r²SCAN+D3(BJ)-ATM predicts that C in Fd-3m has a unit cell volume of 44.95 Å³ and a number of atoms in the cell of 8.
DFT (PBEsol) predicts that tetragonal MgPd$_5$Zn$_2$ in I4/mmm, #139 has a volume of the unit cell of 229.3 Å³ and a number of atoms in the cell of 16.
DFT (r2SCAN) gives cubic Be$_4$OsGe in F$\bar{4}$3m, #216 a cell volume of 229.9 Å³ and a number of atoms in the cell of 24.
HSEsol+SOC gives orthorhombic TiNb$_2$C$_2$ in Immm, #71 a unit-cell volume of 125.0 Å³ and a number of atoms in the cell of 10.
r²SCAN+rVV10 predicts that cubic Sc$_2$RuNi in Fm$\bar{3}$m, #225 has a cell volume of 251.9 Å³ and a number of atoms in the cell of 16.
r²SCAN+U gives orthorhombic MgCoBO$_4$ in Imma, #74 a unit-cell volume of 219.0 Å³ and a number of atoms in the cell of 28.
DFT (r2SCAN) predicts that tetragonal TaVW$_4$Ga$_2$ in P$\bar{4}$m2, #115 has a unit cell volume of 122.2 Å³ and a number of formula units Z of 1.
DFT (r2SCAN) predicts that tetragonal magnesium germanium phosphide in P4$_1$2$_1$2, #92 has a cell volume (Z = 4) of 368.6 Å³ and a volume per atom of 23.04 Å³.
DFT (PBE) predicts that CdPb2S2Se in I4/mmm has a conventional cell volume of 314.1 Å³ and a number of formula units Z of 2.
DFT (r2SCAN) gives MnPdZn2 in Fm-3m a unit-cell volume (16 atoms) of 224.3 Å³ and a volume per atom of 14.02 Å³.
DFT (PBEsol) predicts that tetragonal W$_2$Mo in I4/mmm, #139 has a conventional cell volume (6 atoms) of 93.53 Å³.
r²SCAN+rVV10 predicts that trigonal K$_2$Ba$_4$C$_{12}$H$_7$ in P$\bar{3}$m1, #164 has a unit cell volume (Z = 1) of 376.0 Å³.
PET-MAD-S 1.6 (machine-learned potential) gives Pb4SnSe5 in I4/mmm a volume of the unit cell of 583.5 Å³ and a number of formula units Z of 2.
DFT (r2SCAN) predicts that MgO in Fm-3m has a unit-cell volume (Z = 4) of 74.32 Å³ and a volume per atom of 9.291 Å³.
r²SCAN+rVV10 predicts that triclinic C$_{16}$H$_{17}$NO$_6$ in P$\bar{1}$, #2 has a unit cell volume of 730.4 Å³, a number of atoms in the cell of 80 and a volume per atom of 9.130 Å³.
DFT (r2SCAN) predicts that orthorhombic Zr$_2$GaP in Cmcm, #63 has a unit-cell volume (16 atoms) of 303.4 Å³ and a volume per atom of 18.96 Å³.
LAK predicts that anti-CdI2-type Ti2O in P-3m1 has a volume of the unit cell of 37.61 Å³, a number of formula units Z of 1 and a volume per atom of 12.54 Å³.
DFT (PBEsol) predicts that cubic CaGa$_7$ in Fm$\bar{3}$m, #225 has a volume of the unit cell (Z = 4) of 596.5 Å³.
PET-OMAD-S (machine-learned potential) gives trigonal Y$_2$GaAlN$_4$ in P3m1, #156 a conventional cell volume (8 atoms) of 114.1 Å³ and a volume per atom of 14.27 Å³.
DFT (PBEsol) gives orthorhombic Li$_2$MgCl$_4$ in Cmmm, #65 a unit cell volume of 267.1 Å³ and a number of atoms in the cell of 14.
r²SCAN+rVV10 gives Ir4Si5 in P21/m a cell volume V of 259.0 Å³ and a number of formula units Z of 2.
MACE-MPA-0 (machine-learned potential) predicts that tetragonal W$_2$Ni$_6$MgZn$_3$ in I4mm, #107 has a volume of the conventional unit cell of 306.5 Å³ and a number of atoms in the cell of 24.
r²SCAN+rVV10 predicts that tetragonal Ti$_4$Fe in I4/m, #87 has a cell volume V of 153.8 Å³ and a number of atoms in the cell of 10.
DFT (r2SCAN) gives monoclinic ZrTa$_2$Ru$_4$Ga in C2/m, #12 a unit cell volume of 248.0 Å³, a number of formula units Z of 2 and a volume per atom of 15.50 Å³.